First-principles data

Measurements on RbCl (Fm-3m) find a zone-centre TO phonon of 118 cm⁻¹ (single crystal, far-infrared absorption).
Task: estimate the BLYP result for B1 RbCl.
Answer: frequency of the q = 0 transverse optical mode 95.1 1/cm